Cu6CrO8 (P-1)
functional: r2SCAN
largest atomic magnetic moment: 2.13 μ_B
magnetisation μ_0M: 0.00 T
ferromagnetic stabilization energy relative to the lowest competing magnetic order: -7 meV per magnetic atom